DFT results

[DFT-PBEsol] Sr₄P₂ClBr in P2/m, #10: cell volume (8 atoms) = 239.5 Å³, volume per atom = 29.94 Å³
[SevenNet-l3i5 (machine-learned potential)] Hf₄C₂TeSe in P-6m2, #187: cell volume = 135.7 Å³, number of atoms in the cell = 8
[DFT-r2SCAN] CdZrSi₂O₇ in C2, #5: cell volume (Z = 2) = 272.1 Å³, volume per atom = 12.37 Å³
[vdW-DF2] CoAsO₄ in P2/m, #10: cell volume = 69.12 Å³, number of atoms in the cell = 6
[DFT-r2SCAN] Al4P3As in Pm: cell volume = 168.5 Å³, number of atoms in the cell = 8, volume per atom = 21.06 Å³
[DFT-PBEsol] AgBiPI in R3m: cell volume (hexagonal axes) = 308.5 Å³, number of atoms in the cell = 12
[DFT-r2SCAN] PtNi₂Ga in P4/mmm, #123: cell volume (4 atoms) = 49.98 Å³
[MACE-MPA-0+D3(BJ) (machine-learned potential)] Mo4SSe7 in P3m1: cell volume = 239.9 Å³, number of atoms in the cell = 12
[DFT-r2SCAN] Zr₅ZnSn₃ in Cmcm, #63: cell volume (36 atoms) = 780.1 Å³
[DFT-PBEsol] AlGa3P3As in Amm2: cell volume = 333.7 Å³, number of atoms in the cell = 16, volume per atom = 20.86 Å³
[DFT-HSE06] K₂PtO in P4/mmm, #123: cell volume (Z = 2) = 254.1 Å³, volume per atom = 31.76 Å³
[DFT-PBE] Hg₃Se₂Br₂ in C2/m, #12: cell volume (Z = 8) = 1800 Å³
[DFT-HSE06] Ba₂Al₄Si₃Sn in P-4m2, #115: cell volume = 231.5 Å³, number of formula units Z = 1
[PET-MAD-S 1.6 (machine-learned potential)] In3Ga3P2As4 in P3m1: cell volume = 296.9 Å³, number of atoms in the cell = 12
[DFT-r2SCAN] Rb2PbGeBr6 in Pc: cell volume (Z = 2) = 710.8 Å³, volume per atom = 35.54 Å³
[DFT-r2SCAN] PdAgSn2 in P-3m1: cell volume (Z = 1) = 86.13 Å³, volume per atom = 21.53 Å³
[rSCAN] Ga₂CS in P3m1, #156 (remark: doubtful: the cell isn't fully relaxed): cell volume (4 atoms) = 64.14 Å³
[PET-OMat-S (machine-learned potential)] Hf₂ZrTiN₄ in Cm, #8: cell volume = 181.4 Å³, number of formula units Z = 2, volume per atom = 11.34 Å³
[PBE+D3] stannite Cu₂ZnGeSe₄ in I-42m, #121: cell volume = 354.1 Å³, number of formula units Z = 2
[DFT-r2SCAN] Pb₂Se₃S in Pm, #6: cell volume = 182.4 Å³, number of atoms in the cell = 6
[r2SCAN+rVV10] LiTl2GdCl6 in P-1: cell volume (10 atoms) = 264.1 Å³
[DFT-PBE] SiP2O7 in I-4: cell volume = 930.4 Å³, number of atoms in the cell = 40
[DFT-r2SCAN] Cu2GeTeSe2 in Imm2: cell volume (12 atoms) = 278.3 Å³
[r2SCAN+rVV10] AlGaTe₂ in Cm, #8: cell volume = 740.8 Å³, number of atoms in the cell = 24, volume per atom = 30.87 Å³